| compound | symmetry | system | method | remark | result | experimental value |
|---|---|---|---|---|---|---|
| FeAs4 | C2/m | - | r²SCAN | may be too low, without LO-TO splitting | phonon cut-off frequency ν_max 346 cm⁻¹ | - |
| CeSe2Br2 | C2/m | - | r²SCAN+rVV10 | without LO-TO splitting | maximum zone-center phonon frequency (no LO-TO splitting) 313 cm⁻¹ | - |
| RbLiTcBr6 | P-31c | - | r²SCAN+rVV10 | - | cell volume per atom 32.9 A^3/atom | - |
| CaYAlO4 | I4mm | - | r²SCAN+U, at the ground state's structure | - | estimated energy separation from the Ce³⁺ 5d state to the conduction band minimum 0.02 eV | - |
| PbCdO3 | Pnma | - | r²SCAN+SOC | - | SOC-induced valence-band spin splitting 0.00 meV; valence-band linear Rashba/Dresselhaus spin-splitting coefficient 0.00 eV Å; conduction-electron spin splitting 0.00 meV; spin-splitting parameter α of the conduction band 0.00 eV Å | - |
| HfRhPdCu | Pmmm | - | r²SCAN | - | absorptive part ε_2 of the interband dielectric function averaged from 800 to 2500 nm 12 | - |
| P63/mmc MnAs(10-10) on I-42d MgSiAs2(100) | - | - | r²SCAN+rVV10 | - | minimum atom–atom distance between film and substrate 2.38 angstrom; interface dipole barrier 0.14 eV | - |
| NaLaMgTeO6 | P21/m | hole transport | r²SCAN+SOC | - | Seebeck coefficient (1e+18 cm⁻³ doping, 900 K) 846 μV K⁻¹; Seebeck coefficient (1e+19 cm⁻³ doping, 900 K) 648 μV K⁻¹; Seebeck coefficient (1e+20 cm⁻³ doping, 900 K) 449 μV K⁻¹; Seebeck coefficient (1e+21 cm⁻³ doping, 900 K) 253 μV K⁻¹ | - |
| Ag2CdSiTeS3 | Cm | - | r²SCAN | - | mean optical dielectric constant 6.70; orientationally averaged static dielectric constant ε(0) 10.0; average polar phonon energy 27 meV; average phonon energy ⟨ħω⟩ 22 meV | - |
| Pb2MnO4 | P-421c | - | optB88-vdW | - | Mn spin moment 2.34 Bohr magnetons | - |
| BaGeS3 | P21/c | - | r²SCAN+rVV10 | - | principal EFG component V_zz at the Ba site -5.30 ×10²¹ V/m²; EFG asymmetry parameter η at the Ba site 0.33; absolute value of the nuclear quadrupole coupling constant of barium 30.3 MHz; highest nuclear quadrupole resonance frequency of barium 15.4 MHz; principal EFG component V_zz at the Ge site 8.12 ×10²¹ V/m²; EFG asymmetry parameter η at the Ge site 0.77 | - |
| La2TaNbO8 | C2 | neutral Ta interstitial, 24-atom cell | r²SCAN | - | computed largest gap near E_F 2.795 eV; computed electronic gap between occupied and empty levels 0.303 eV | - |
| TmNi4P2 | P42/mnm | - | r²SCAN | - | principal EFG component V_zz at the Ni site -1.52 ×10²¹ V/m²; EFG asymmetry parameter η at the Ni site 0.28; absolute value of the nuclear quadrupole coupling constant of nickel 5.95 MHz; highest nuclear quadrupole resonance frequency of nickel 3.01 MHz; principal EFG component V_zz at the P site 2.05 ×10²¹ V/m²; EFG asymmetry parameter η at the P site 0.61 | - |
| Sc3RhNi2Ge3 | Amm2 | - | r²SCAN | - | cell volume per atom 15.7 A^3/atom | - |
| α-SrSiO3 | C2/c | - | r²SCAN | - | theoretical density 3.65 g cm⁻³; ΔE vs. competing phases -57 meV atom⁻¹; E_coh 6.27 eV/atom | density 3.65 g/cm³ (monoclinic) |
| Ca6Ge2O | P21/c | - | r²SCAN | - | computed min. direct gap 0.84 eV | - |